* Hg3S2Se [Cmc21]: DFT-PBEsol (remark: without LO-TO splitting) highest phonon wavenumber at q = 0 (without LO–TO splitting) 275 cm-1
* SnPd6Ta [P4/mmm]: DFT-HSE06 (remark: without LO-TO splitting) highest phonon wavenumber at q = 0 (without LO–TO splitting) 215 cm-1